DFT results

Compound	Symmetry	System	Functional	Remark	Result	measured
wurtzite GeC	P63mc	at p = 3 GPa	WC	-	hole eff. mass (directional harmonic avg.) 0.462 m0	-
LiLuTe2	R-3m	-	HSE06	-	formation energy -1.45 eV per atom	-
PH3 molecule on a single Ge dimer of the germanium (100) surface strained by +2%	-	-	PySCF (PBE-D3)	-	Eb (intact molecule) 0.796 eV; energy barrier for H migration 0.426 eV; binding energy of the dissociated molecule 1.88 eV; energy released by dissociation (−ΔE_diss) 1.09 eV	-
Ba2NiNbO6	Fm-3m	-	r²SCAN	-	formation energy -2.64 eV per atom	-
Ge5Te4I2	P-3m1	-	vdW-DF-cx	-	crystal density 5.97 g/cm³	-
WSeTe	P-3m1	2D sheet, layer number N = 1	PET-OMat-S+D3(BJ) (machine-learned potential)	-	cleavage energy Ecl 0.57 J/m²	-
LiLaZnAs2	Pmmm	at p = 5 GPa	PBEsol	-	cell volume per atom 18.4 Å³ per atom	-
cubic CdF2	-	-	PBEsol	-	Hill shear modulus 31.32 GPa; VRH Young's modulus 85.71 GPa; second-order elastic constant C11 181.5 GPa; second-order elastic constant C12 71.99 GPa; second-order elastic constant C44 21.16 GPa	shear modulus = 33 GPa, C11 = 184 GPa (fluorite, single crystal, 295 K), C12 = 66.2 GPa (fluorite, single crystal, 295 K), C44 = 21.8 GPa (cubic)
hexagonal Mn2P	-	-	r²SCAN	-	crystal density 6.37 g/cm³; E_coh 3.82 eV per atom	density = 6.333 g/cm³ (X-ray)
KNaHgTe2	P3m1	-	HSE06	-	theoretical energy gap 0.61 eV	-
Heusler YPd2Sb	-	-	r2SCAN, from the optical spectrum	-	Drude plasma energy ħω_p 3.49 eV	-
SrLuCuTe3	Cmcm	-	r2SCAN+rVV10	-	cell volume per atom 28.6 Å³ per atom	-
NaP3	R-3m	-	HSE06@PBE	-	theoretical minimum direct band gap 1.246 eV	-
KYCu2O4	P4/mmm	-	r²SCAN	-	largest site-resolved magnetic moment 0.47 Bohr magnetons; saturation magnetization 0.00 T; E(lowest non-FM order) − E(FM) -40 meV per magnetic atom	-
ordered CdS0.8Se0.2	Cm	(010) biaxial strain, ε∥ = +3%, ε⊥ = 0	r²SCAN	doubtful	energy difference ΔE with respect to the unstrained lattice 16.86 meV per atom	-
LaMnGa3	I4mm	-	r²SCAN	-	formation energy -0.49 eV per atom	-
GdPtCu3Be	P-6m2	-	r²SCAN	-	crystal density 10.16 g/cm³; energy relative to competing phases 127 meV per atom; E_coh 4.54 eV per atom; DOS at the Fermi level 0.39 per eV per atom	-
Zr5Rh3H	P63/mcm	-	r²SCAN	-	theoretical energy gap 0.00 eV	-
HfMoN2	P-6m2	-	PBEsol	-	second-order elastic constant C13 171.2 GPa; second-order elastic constant C33 654.2 GPa; second-order elastic constant C44 191.9 GPa; isotropically averaged Drude plasma energy 2.045 eV; ωp (basal plane) 2.379 eV; Drude ħω_p (c-axis component) 1.107 eV	-
CoSn2	I4/mcm	-	r²SCAN	-	density of states within about 0.4 eV of the Fermi energy 0.488 states/eV per atom	-
LaZn	Pm-3m	-1% (110) biaxial strain	PET-OMat-S (machine-learned potential)	-	lowest optical phonon frequency at Γ (imaginary shown as negative) 110.7 1/cm	-
ZnCoMnO3	Cc	-	r2SCAN+U	-	max. AM spin splitting 0.16 eV; mean altermagnetic band splitting 0.040 eV; energy of the lowest non-altermagnetic order relative to the lowest altermagnetic order 1.1 meV per magnetic atom	-
Li2C6Te	P-3m1	-	r2SCAN+rVV10	-	crystal density 2.87 g/cm³; energy relative to competing phases 86 meV per atom; E_coh 6.08 eV per atom; DOS at the Fermi level 0.04 per eV per atom	-
La4URu2	C2/c	-	r²SCAN	-	largest site-resolved magnetic moment 0.98 Bohr magnetons; saturation magnetization 0.00 T; abs((N_↑ − N_↓)/(N_↑ + N_↓)) at EF 0.0 %; E(lowest non-FM order) − E(FM) -4.9 meV per magnetic atom	-
MgTi2Rh2Sn2	I-42d	-	HSE06	-	theoretical minimum vertical gap between the valence and conduction bands 1.22 eV	-
MoSe2	-	sheet, two layers, turned 180°, Se over Se	LDA	-	bilayer binding energy 0.093 J/m²	-
LiCo2AlO4	Cmmm	-	r2SCAN+U	-	cell volume per atom 9.0 Å³ per atom	-
Sc3GaBAlN6	Cm	-	PBEsol	-	conduction-band effective mass 0.67 m0	-
NaNCO	R3m	+1.2% (0001) biaxial strain	HSEsol	-	theoretical energy gap 5.87 eV	-
D022 TiAl3	-	+1.5% (001) biaxial strain	LDA	-	lowest optical phonon frequency at Γ (imaginary shown as negative) 200.2 1/cm	-
Rb2TeCl6	Fm-3m	at p = 1 GPa	HSEsol	-	theoretical minimum direct band gap 3.376 eV	-
ordered Ga0.5Al3.5N3P	P1	neutral nitrogen vacancy defect (site 5 of 6), 32-atom simulation cell	HSEsol	-	theoretical energy of the lowest unoccupied state relative to the highest occupied state 0.000 eV	-